Crystal & Symmetry & Case & Method & Remark & Result \\
\hline
SrCa2P2 & P-3m1, trigonal & Mn incorporated on the Ca sublattice, in the growth that favours it most & r²SCAN+rVV10 with HSE06 band edges & - & formation energy at the VBM for charge state -1 2.99 eV \\
NiSO4·H2O & C2/c, monoclinic & - & r²SCAN+U & - & single-axis rms displacement u_rms (Ni, 298 K) 0.079 angstrom; single-axis rms displacement u_rms (H, 298 K) 0.153 angstrom; single-axis rms displacement u_rms (S, 298 K) 0.075 angstrom; single-axis rms displacement u_rms (O, 298 K) 0.101 angstrom \\
In3GaP3Bi & Cm, monoclinic & - & HLE17 & - & spectral reflectance at 589 nm 37.29 %; real refractive index (589 nm) 3.729; Im(ñ) at 589 nm 1.192; real refractive index (193 nm) 1.251; Im(ñ) at 193 nm 2.261 \\
a-YO (atomic ratio Y:O = 40:60) & - & Gd incorporated on the Y site & HSE06 & this method failed its lab check; a learned potential made the glass; the carrier often lies away from the defect & CTL standard deviation across sites, (0/-1), relative to E_VBM 0.19 eV \\
CsFeMoO5 & P3_121, trigonal & - & HSE06 & - & calculated smallest direct gap 4.24 eV \\
Mg5Ag4Al & P4/mmm, tetragonal & - & r2SCAN & - & mean atomic volume 18.2 Å³/atom \\
Pt3Ge(101)/SnO2(101) Schottky contact & - & - & r²SCAN+rVV10 with HSE06 band edges & this method failed a lab check: a barrier's change between two metals on one substrate & electron barrier height 0.453 eV; hole barrier height 2.40 eV \\
Ca2Ir3AgSn4 & P-4m2 & - & r2SCAN & - & imaginary part of the interband dielectric function at 0.5 eV 67; imaginary part of the interband dielectric function at 0.75 eV 63; imaginary part of the interband dielectric function at 1 eV 41; imaginary part of the interband dielectric function at 1.25 eV 31; imaginary part of the interband dielectric function at 1.5 eV 20; imaginary part of the interband dielectric function at 2 eV 9.0 \\
CuAuSbTe & R-3m, rhombohedral & - & r2SCAN & - & nearest-neighbour Cu–Te distance 2.56 angstrom; nearest-neighbour Au–Sb distance 2.71 angstrom \\
ordered Sn0.125Ge0.875 & I-42m, tetragonal & - & PBEsol & - & electronic DOS in a window of about ±0.2 eV centered on the Fermi energy 0.030 states/eV per atom \\
Cs6Au3BrCl2 & C2/m & - & r²SCAN+rVV10 & - & mean atomic volume 44.4 Å³/atom \\
Lu6Co30P19 & P-6 & - & r2SCAN & - & PDOS(E_F) of lutetium 5d orbitals per eV per atom of Lu 0.25; PDOS(E_F) of lutetium 4f orbitals per eV per atom of Lu 0.003; PDOS(E_F) of cobalt 3d orbitals per eV per atom of Co 0.42; PDOS(E_F) of phosphorus 3p orbitals per eV per atom of P 0.12 \\
Ni2CuAuZn4 & R-3m & - & r2SCAN & - & V_zz at the Ni nucleus -0.18 ×10²¹ V/m²; nickel electric field gradient (EFG) asymmetry parameter 0.00; magnitude of e²qQ/h at the Ni site 0.711 MHz; highest nuclear quadrupole resonance frequency of nickel 0.355 MHz; V_zz at the Cu nucleus 0.02 ×10²¹ V/m² \\
GdScS3 & Pnma, orthorhombic & - & PBEsol & - & enthalpy of formation -2.07 eV/atom \\
K2NaTlCl6 & P2_1/c, monoclinic & - & r²SCAN+rVV10 & - & b-axis electron effective mass 0.95 m_e; electron m* at 14° relative to the a–b plane normal 1.0 m_e; effective electron mass at 14° to the a direction 1.3 m_e \\
Au4Zn5 & C2/m, monoclinic & - & r2SCAN & - & unscreened Drude ħω_p 8.17 eV; minimum Drude plasma frequency over polarization directions 7.87 eV; localised surface plasmon Q factor (−ε_1/ε_2) for 633 nm light 1.2; α_s (opaque sample) 20 %; visible light transmittance of a 10 nm film 25 %; hyperbolic window width 0.00 eV \\
V4GaC2P & P-6m2, hexagonal & - & r2SCAN & - & enthalpy of formation -0.69 eV/atom \\
C24H16N2 & P-1, triclinic & - & r²SCAN+rVV10 & - & effective electron mass in the c direction 0.62 m_e; electron effective mass at 13° from the b axis 6.3 m_e; electron effective mass m* along a direction tilted 10° from the reciprocal axis a* 16 m_e \\
Ca2EuRuO6 & Pc, monoclinic & - & HSE06 & - & calculated smallest direct gap 2.50 eV \\
Sr2Pt4Al5 & Fmmm, orthorhombic & - & r2SCAN & - & electronic density of states at the Fermi level N(E_F) 0.35 per eV per atom \\
CuInSn4 & C2/c & - & r2SCAN & - & enthalpy of formation 0.14 eV/atom \\
Sc3Cu4Si4 & Immm, orthorhombic & - & r2SCAN & - & electron-phonon coupling strength 0.14; share of the total EPC constant due to the three lowest-frequency phonon branches 16 %; superconducting transition temperature 0.00 K; T_c (anisotropic) 0.00 K; Sommerfeld constant γ including the electron-phonon factor (1 + λ) 5.8 mJ/(K² mol of formula units); total DOS at the Fermi level (both spins) 0.20 per eV per atom \\
Ag2SiO3(001) & P2_12_12_1, orthorhombic & terminated by Ag over O, from the bulk band edges & r2SCAN & - & surface EA 4.23 eV \\
amorphous Nb54Ta46 oxide & - & - & r²SCAN+rVV10 & a learned potential made the glass & mass density 5.726 g/cm³; Young's modulus of elasticity 80.994 GPa; ⟨CN_cation⟩ 5.661; average bond length 1.958 angstrom; energy of formation -2.923 eV/atom \\